Calculated properties

Calculations on GaInK₂S₄ (I4̄) with PBEsol yield a hole effective mass mh* harmonically averaged over directions of 0.740 m0.
Calculations on SnCa₂O₄ (Pbam) with HSE06 yield a 300 K lattice thermal conductivity (LTC) along a from the Peierls–Boltzmann equation using HSE06 of 8.00 W m-1 K-1, a lattice thermal conductivity along the b axis at 300 K from the Boltzmann transport equation with HSE06 of 8.22 W m-1 K-1, a κL along c at 300 K (HSE06, phonon BTE) of 15.93 W m-1 K-1, a HSE06 BTE mean free path Λ50 at 50% thermal conductivity accumulation at 300 K of 31.5 nm, an average isotopically pure lattice thermal conductivity at 300 K (BTE, HSE06) of 10.87 W m-1 K-1 and a 4ph share of the total scattering rate of heat-carrying phonons at 300 K (HSE06 phonon BTE) of 5.8 %.